Calculated properties

r2SCAN + spin-orbit coupling gives holes in KCa4B3O9 (Ama2, orthorhombic) (remark: The holes are so heavy that they may hop rather than move in bands, which the calculation assumes) a maximum S²σ/τ at 300 K of 5.8 ×10¹⁰ W/(m K² s), a maximum S²σ/τ at 600 K of 5.6 ×10¹⁰ W/(m K² s) and a maximum S²σ/τ at 900 K of 4.7 ×10¹⁰ W/(m K² s).

r2SCAN + spin-orbit coupling gives holes in lanthanum dioxide carbonate (La2O2(CO3)) (Ama2, orthorhombic) a maximum S²σ/τ at 300 K of 12 ×10¹⁰ W/(m K² s), a maximum S²σ/τ at 600 K of 22 ×10¹⁰ W/(m K² s) and a maximum S²σ/τ at 900 K of 27 ×10¹⁰ W/(m K² s).

HSE06 + spin-orbit coupling gives CB electrons in pyrite-type plumbic oxide (Pa-3, cubic) (remark: Its coefficient falls faster with doping than any band allows, so the sums have failed) a maximum S²σ/τ at 300 K of 0.77 ×10¹⁰ W/(m K² s), a maximum S²σ/τ at 600 K of 2.7 ×10¹⁰ W/(m K² s) and a maximum S²σ/τ at 900 K of 4.8 ×10¹⁰ W/(m K² s).

HSE06 + spin-orbit coupling gives CB electrons in TaLi5O5 (C2/m, monoclinic) a maximum S²σ/τ at 300 K of 19 ×10¹⁰ W/(m K² s), a maximum S²σ/τ at 600 K of 36 ×10¹⁰ W/(m K² s) and a maximum S²σ/τ at 900 K of 55 ×10¹⁰ W/(m K² s).

r2SCAN + spin-orbit coupling gives CB electrons in ZrInCuSeS2 (Cmcm, orthorhombic) (remark: The undoped crystal's own electrons and holes change the coefficient by 10 μV/K or more up to 10¹⁸ per cm³ at 600 K and up to 10¹⁹ at 900 K, and the second set's often at heavier doping and lower temperature too. Those values hang on the gap, and on giving electrons and holes the same relaxation time. r2SCAN usually makes a gap too narrow) a maximum S²σ/τ at 300 K of 18 ×10¹⁰ W/(m K² s), a maximum S²σ/τ at 600 K of 42 ×10¹⁰ W/(m K² s) and a maximum S²σ/τ at 900 K of 59 ×10¹⁰ W/(m K² s).

HSE06 + spin-orbit coupling predicts that holes in Zn2Ba2O2TeSe (P3m1, trigonal) has a maximum S²σ/τ at 300 K of 4.1 ×10¹⁰ W/(m K² s), a maximum S²σ/τ at 600 K of 7.1 ×10¹⁰ W/(m K² s) and a maximum S²σ/τ at 900 K of 9.6 ×10¹⁰ W/(m K² s).

HSE06 + spin-orbit coupling predicts that electrons in HgCdS2 (P-4m2) has a maximum S²σ/τ at 300 K of 1.3 ×10¹⁰ W/(m K² s), a maximum S²σ/τ at 600 K of 3.7 ×10¹⁰ W/(m K² s) and a maximum S²σ/τ at 900 K of 6.7 ×10¹⁰ W/(m K² s).

HSE06 + spin-orbit coupling predicts that holes in MgCdTe2 (R3m) has a (PF/τ)_max (300 K, abs(S) ≥ 100 μV/K) of 6.5 ×10¹⁰ W/(m K² s).

r2SCAN + spin-orbit coupling predicts that holes in GaInZnTe4 (I-4, tetragonal) has a (PF/τ)_max (300 K, abs(S) ≥ 100 μV/K) of 6.2 ×10¹⁰ W/(m K² s).

HSE06 + spin-orbit coupling gives electrons in Pt2TeSe3 (C2/m) a maximum S²σ/τ at 300 K of 14 ×10¹⁰ W/(m K² s), a maximum S²σ/τ at 600 K of 41 ×10¹⁰ W/(m K² s) and a maximum S²σ/τ at 900 K of 66 ×10¹⁰ W/(m K² s).

r2SCAN + spin-orbit coupling predicts that holes in ScYLa2S6 (P2_1/c, monoclinic) has a (PF/τ)_max (300 K, abs(S) ≥ 100 μV/K) of 4.1 ×10¹⁰ W/(m K² s).

r2SCAN + spin-orbit coupling predicts that holes in PdBa2O3 (Immm, orthorhombic) (remark: The undoped crystal's own electrons and holes change the coefficient by 10 μV/K or more up to 10¹⁸ per cm³ at 300 K, up to 10²⁰ at 600 K and up to 10²⁰ at 900 K, and the second set's often at heavier doping and lower temperature too. Those values, of which some even have their sign reversed, hang on the gap, and on giving electrons and holes the same relaxation time. r2SCAN usually makes a gap too narrow. HSE06 gives these bands a gap of 1.70 eV) has a maximum S²σ/τ at 300 K of 8.9 ×10¹⁰ W/(m K² s), a maximum S²σ/τ at 600 K of 18 ×10¹⁰ W/(m K² s) and a maximum S²σ/τ at 900 K of 32 ×10¹⁰ W/(m K² s).

r2SCAN + spin-orbit coupling predicts that holes in RbZn4B3O9 (P2/c, monoclinic) has a maximum S²σ/τ at 300 K of 16 ×10¹⁰ W/(m K² s), a maximum S²σ/τ at 600 K of 19 ×10¹⁰ W/(m K² s) and a maximum S²σ/τ at 900 K of 19 ×10¹⁰ W/(m K² s).

HSE06 + spin-orbit coupling predicts that holes in RhBiTeO6 (P-31c, trigonal) has a maximum S²σ/τ at 300 K of 13 ×10¹⁰ W/(m K² s), a maximum S²σ/τ at 600 K of 22 ×10¹⁰ W/(m K² s) and a maximum S²σ/τ at 900 K of 26 ×10¹⁰ W/(m K² s).

HSE06 + spin-orbit coupling predicts that holes in ordered Sn0.25Ge0.25Si0.5 (I-42d, tetragonal) has a maximum S²σ/τ at 300 K of 7.5 ×10¹⁰ W/(m K² s), a maximum S²σ/τ at 600 K of 28 ×10¹⁰ W/(m K² s) and a maximum S²σ/τ at 900 K of 57 ×10¹⁰ W/(m K² s).

r2SCAN + spin-orbit coupling gives electrons in FeSi4P4 (P1) (remark: The undoped crystal's own electrons and holes change the coefficient by 10 μV/K or more up to 10¹⁸ per cm³ at 900 K, and the second set's often at heavier doping and lower temperature too. Those values hang on the gap, and on giving electrons and holes the same relaxation time. r2SCAN usually makes a gap too narrow. HSE06 gives these bands a gap of 1.76 eV) a maximum S²σ/τ at 300 K of 13 ×10¹⁰ W/(m K² s), a maximum S²σ/τ at 600 K of 35 ×10¹⁰ W/(m K² s) and a maximum S²σ/τ at 900 K of 66 ×10¹⁰ W/(m K² s).

r2SCAN + spin-orbit coupling gives holes in SnCd2SiAs4 (I-42m, tetragonal) (remark: The undoped crystal's own electrons and holes change the coefficient by 10 μV/K or more up to 10¹⁹ per cm³ at 300 K, up to 10²⁰ at 600 K and up to 10²⁰ at 900 K, and the second set's often at heavier doping and lower temperature too. Those values, of which some even have their sign reversed, hang on the gap, and on giving electrons and holes the same relaxation time. r2SCAN usually makes a gap too narrow) a maximum S²σ/τ at 300 K of 16 ×10¹⁰ W/(m K² s), a maximum S²σ/τ at 600 K of 46 ×10¹⁰ W/(m K² s) and a maximum S²σ/τ at 900 K of 70 ×10¹⁰ W/(m K² s).

r2SCAN + spin-orbit coupling gives holes in half-Heusler SnAuSc (remark: The undoped crystal's own electrons and holes change the coefficient by 10 μV/K or more up to 10¹⁹ per cm³ at 300 K, up to 10²⁰ at 600 K and up to 10²⁰ at 900 K, and the second set's often at heavier doping and lower temperature too. Those values, of which some even have their sign reversed, hang on the gap, and on giving electrons and holes the same relaxation time. r2SCAN usually makes a gap too narrow. HSE06 gives these bands a gap of 0.17 eV) a maximum S²σ/τ at 300 K of 6.9 ×10¹⁰ W/(m K² s), a maximum S²σ/τ at 600 K of 18 ×10¹⁰ W/(m K² s) and a maximum S²σ/τ at 900 K of 32 ×10¹⁰ W/(m K² s).

r2SCAN + spin-orbit coupling predicts that CB electrons in SnTe2S6 (C2/m, monoclinic) (remark: The undoped crystal's own electrons and holes change the coefficient by 10 μV/K or more up to 10¹⁹ per cm³ at 900 K, and the second set's often at heavier doping and lower temperature too. Those values hang on the gap, and on giving electrons and holes the same relaxation time. r2SCAN usually makes a gap too narrow. HSE06 gives these bands a gap of 1.13 eV) has a maximum S²σ/τ at 300 K of 6.0 ×10¹⁰ W/(m K² s), a maximum S²σ/τ at 600 K of 19 ×10¹⁰ W/(m K² s) and a maximum S²σ/τ at 900 K of 33 ×10¹⁰ W/(m K² s).

r2SCAN + spin-orbit coupling gives holes in 2H-molybdenum(IV) selenide (remark: The undoped crystal's own electrons and holes change the coefficient by 10 μV/K or more up to 10¹⁸ per cm³ at 900 K, and the second set's often at heavier doping and lower temperature too. Those values hang on the gap, and on giving electrons and holes the same relaxation time. r2SCAN usually makes a gap too narrow. HSE06 gives these bands a gap of 1.46 eV) a maximum S²σ/τ at 300 K of 5.7 ×10¹⁰ W/(m K² s), a maximum S²σ/τ at 600 K of 19 ×10¹⁰ W/(m K² s) and a maximum S²σ/τ at 900 K of 38 ×10¹⁰ W/(m K² s).

r2SCAN + spin-orbit coupling predicts that holes in SnHgCu2Se3S (Cm, monoclinic) (remark: The undoped crystal's own electrons and holes change the coefficient by 10 μV/K or more up to 10¹⁹ per cm³ at 300 K, up to 10²⁰ at 600 K and up to 10²⁰ at 900 K, and the second set's often at heavier doping and lower temperature too. Those values, of which some even have their sign reversed, hang on the gap, and on giving electrons and holes the same relaxation time. r2SCAN can close a real gap. HSE06 gives these bands a gap of 0.40 eV) has a maximum S²σ/τ at 300 K of 13 ×10¹⁰ W/(m K² s), a maximum S²σ/τ at 600 K of 37 ×10¹⁰ W/(m K² s) and a maximum S²σ/τ at 900 K of 60 ×10¹⁰ W/(m K² s).

r2SCAN + spin-orbit coupling predicts that holes in Mg2BaP2 (P-3m1, trigonal) has a maximum S²σ/τ at 300 K of 17 ×10¹⁰ W/(m K² s), a maximum S²σ/τ at 600 K of 51 ×10¹⁰ W/(m K² s) and a maximum S²σ/τ at 900 K of 89 ×10¹⁰ W/(m K² s).

HSE06 + spin-orbit coupling predicts that electrons in Ba3Te2Se (Immm) has a maximum S²σ/τ at 300 K of 10 ×10¹⁰ W/(m K² s), a maximum S²σ/τ at 600 K of 26 ×10¹⁰ W/(m K² s) and a maximum S²σ/τ at 900 K of 46 ×10¹⁰ W/(m K² s).

HSE06 + spin-orbit coupling predicts that CB electrons in pyrochlore lutetium dititanate (Fd-3m, cubic) has a maximum S²σ/τ at 300 K of 7.3 ×10¹⁰ W/(m K² s), a maximum S²σ/τ at 600 K of 22 ×10¹⁰ W/(m K² s) and a maximum S²σ/τ at 900 K of 33 ×10¹⁰ W/(m K² s).